First-principles data

According to DFT-r2SCAN, the (0001) YScAl surface (space group No. 194) has a surface energy per unit area of 1.25 J m⁻². According to MS1, SrZn2O3 (space group Immm) (-1.5% biaxial strain in the (001) plane) has a volume per atom of 12.4 Å3/atom. According to r2SCAN+rVV10, melt-quenched amorphous 74.6HfO₂–11.2Ta₂O₅–7.1Y₂O₃–7.1SiO₂ (mol%) (remark: a learned potential made the glass) has a density of 8.31 g/cm^3. At the DFT-r2SCAN level, YScPt₂Ga₄ (space group No. 38) shows a ρλ product along the least favorable axis of 23.3 ×10⁻¹⁶ Ω m². Experiment gives Ag2O2 (P21/c) a formation enthalpy of -24.3 kJ/mol (single crystal, 298 K). At the r2SCAN+rVV10 level, AgO (space group No. 131) shows a ΔEf of -0.17 eV/atom. According to r2SCAN with HSE06 band edges, Mg_Ga in SrGa₂Ge₂O₈ (space group No. 14) (4e (0.43, 0.08, 0.73)) has a zero-phonon line (ZPL) for electron capture at q = 0 of 3.13 eV, a reorganization energy for electron capture by the q = 0 defect of 1.29 eV, an average phonon energy ⟨ħω⟩ for electron trapping at a defect of charge 0 of 59 meV, a lower-bound Huang-Rhys factor for capture of an electron by the defect with charge 0 of 21.8, a classical ΔEb for nonradiative electron capture at charge 0 of 0.65 eV and a PL peak position for radiative electron capture by the 0 charge state of 1.84 eV. At the DFT-r2SCAN level, CaNiAl6 (space group P4/mmm) (remark: metallic, and in good metals electrons carry most of the heat) shows a Pugh ratio (K/G) of 1.69, a speed of sound (longitudinal) of 7.05 km/s, a shear-wave speed cs of 4.05 km/s, a mean acoustic wave velocity of 4.50 km/s, a Debye temperature TD of 509 K and a κ_min of 1.2 W m-1 K-1. At the DFT-r2SCAN level, BaRhIrZn (space group No. 160) shows a ΔEf of -0.31 eV/atom. At the r2SCAN+rVV10 level, CsK₂Sb₂Br₉ (space group No. 164) shows a mean Bader atomic volume of cesium of 40.3 Å3, a mean Bader atomic volume of potassium of 26.1 Å3, a mean Bader atomic volume of antimony of 19.7 Å3 and a mean Bader atomic volume of bromine of 40.6 Å3. According to DFT-r2SCAN, Sc₅CoPt₂In₂ (space group No. 127) has a number of electrons in occupied 3d states per Sc atom of 1.9, an EF-referenced center of mass of the occupied Sc 3d partial DOS of -2.10 eV, a number of electrons in occupied 3d states per Co atom of 7.9, an EF-referenced center of mass of the occupied Co 3d partial DOS of -1.95 eV, a number of electrons in occupied 5d states per Pt atom of 9.0 and an EF-referenced center of mass of the occupied Pt 5d partial DOS of -3.99 eV. At the r2SCAN+rVV10 level, C₁₁H₉Br₃Cu₂N₂O₂ (space group No. 2) shows a hole mass 3° off [101̄] of 14 mₑ. At the DFT-r2SCAN level, Sc4RhCu2Ag (space group R-3m) (remark: metallic, and in good metals electrons carry most of the heat) shows a Pugh ratio (K/G) of 2.82, a speed of sound (longitudinal) of 5.03 km/s, a shear-wave speed cs of 2.47 km/s, a mean acoustic wave velocity of 2.77 km/s, a Debye temperature TD of 317 K and a κ_min of 0.82 W m-1 K-1.